- Ag<sub>3</sub>SF [#146]: r²SCAN elastic constant (C11) 65.5 GPa, elastic constant (C12) 42.0 GPa, elastic constant (C13) 42.2 GPa, elastic constant (C33) 58.3 GPa, elastic constant (C44) 12.2 GPa, elastic constant (C14) 5.0 GPa